Simulation summary

amorphous Ti0.6Ta0.4O2.2/Si gate stack; dielectric-dependent PBE0 (remark: a learned potential made the glass; this method failed its lab check); calculated Eg of the dielectric: 4.979 eV